DFT results

- lead protactinium fluoride (PbPaF7) [P21/m, monoclinic]: r²SCAN computed minimum direct band gap with spin-orbit coupling 3.69 eV
- potassium thallium barium fluoride (KTlBa2F8) [P2/m, monoclinic]: r²SCAN computed minimum direct band gap with spin-orbit coupling 3.38 eV
- cesium rubidium beryllium antimonide (Cs2Rb2BeSb2) [R-3m, rhombohedral]: r²SCAN+rVV10 computed minimum direct band gap with spin-orbit coupling 1.50 eV
- Rb3BiPa2O9 [P-3m1]: r²SCAN computed minimum direct band gap with spin-orbit coupling 2.15 eV